Simulation summary

We ran r²SCAN on Sc4MnNi (F-43m) and found that its total spin moment per formula unit is 0.00 μB.

We ran HSE06 on Mn5HgS4Se2 (P3m1) (remark: another spin order may be lower) and found that its net magnetic moment is 25.00 μB per formula unit.

We ran r2SCAN+rVV10 on SrYScTe4 (Pnma) and found that its total spin moment is 0.00 μB per formula unit.

When CoIn2Ni (P4/mmm) is calculated with BLYP (remark: another spin order may be lower), the total spin moment is 0.85 μB per formula unit.

When EuMn2B6 (Immm) is calculated with r²SCAN, the magnetic moment is 0.00 μB per formula unit.

We ran HSE06 on InGa3N4 (Cm) and found that its total spin moment per formula unit is 0.00 μB.

We ran GGA-PBEsol on CeRhIn5 (P4/mmm) (remark: other calculations of this phase find no net moment) and found that its total spin moment is 0.76 μB per formula unit.

When CaZn4S5 (P213) is calculated with r2SCAN+rVV10, the magnetic moment per formula unit is 0.00 μB.

We ran r²SCAN on Ca3Zn2Ta2SiO12 (I41/acd) and found that its total magnetic moment is 0.00 μB/formula unit.

When Ba3Zn2As4 (C2/m) is calculated with r2SCAN+rVV10, the magnetic moment per formula unit is 0.00 μB.

We ran GGA-PBE on Cu4Mn3O8 (R-3m) and found that its magnetic moment is 0.00 μB per formula unit.

When NaLi4TaO5 (C2/m) is calculated with r²SCAN, the magnetic moment per formula unit is 0.00 μB.

We ran r2SCAN+rVV10 on Y2Te2S (P-4m2) and found that its net moment is 0.00 μB/formula unit.

We ran HSE06 on Zn4GeS6 (Cc) and found that its magnetic moment is 0.00 μB/formula unit.

When NdGaSb2 (I-42d) is calculated with HSE06 (remark: 4f moments left out), the net magnetic moment is 0.00 μB per formula unit.

We ran optPBE-vdW on TiWCo5RuAl4 (Pmmm) (remark: another spin order may be lower) and found that its net magnetic moment is 2.54 μB/formula unit.

We ran r²SCAN on CaFeOSe (Pnma) and found that its magnetic moment is 0.00 μB/formula unit.

We ran r2SCAN+U on KCuCoF7 (P21) and found that its magnetic moment per formula unit is 2.0 μB.

We ran r2SCAN+rVV10 on CaZrNI3 (P21/c) and found that its total spin moment is 0.00 μB/formula unit.

When CaNb4O8 (Cm) is calculated with r²SCAN, the net magnetic moment is 0.00 μB/formula unit.

We ran r²SCAN on Cr6CN2 (P-31m) and found that its net magnetic moment is 0.00 μB/formula unit.

We ran r2SCAN+U on Rb2MoF6 (P-3m1) and found that its magnetic moment is 2.00 μB/formula unit.

When Pd3PtNi6 (Pm) is calculated with MS1 (remark: another spin order may be lower), the magnetic moment per formula unit is 6.89 μB.

When strontium metavanadate (C2/m) is calculated with r²SCAN, the total magnetic moment is 0.00 μB/formula unit.

When stannite copper manganese tin selenide is calculated with r²SCAN (remark: other calculations of this phase find no net moment), the magnetic moment is 5.00 μB/formula unit.

When LaIr2As2 (P4/nmm) is calculated with r²SCAN, the net magnetic moment is 0.00 μB/formula unit.

We ran HSE06 on MnCoPt2Ni2 (P2/m) (remark: another spin order may be lower) and found that its magnetic moment is 8.78 μB per formula unit.

When gadolinium pyrosilicate (C2/m) is calculated with HSE06 (remark: other calculations of this phase find no net moment), the total spin moment is 14.00 μB per formula unit.

When Pd6InBi11 (Cm) is calculated with r²SCAN, the magnetic moment per formula unit is 0.00 μB.

We ran r²SCAN on Sc12Co6Ru (Im-3) and found that its magnetic moment per formula unit is 1.19 μB.

When AlCrCl6 (C2) is calculated with r2SCAN+U+rVV10, the magnetic moment is 3.00 μB per formula unit.

When K3SbS4 (Cmc21) is calculated with r2SCAN+rVV10, the total spin moment is 0.00 μB per formula unit.